DFT results

In5GaAlP7 in R3m by SOGGA (remark: doubtful: it includes the strain energy of another functional's geometry) => heat of formation -0.21 eV/atom
Sr2CoTeO6 in P21/c by r²SCAN+U => heat of formation -2.24 eV/atom
ZnS0.244Te0.756 in F-43m, configurationally random alloy by r²SCAN+rVV10 => heat of formation -0.61 eV/atom
Ta6NiRu5 in Immm by DFT (r2SCAN) => heat of formation -0.31 eV/atom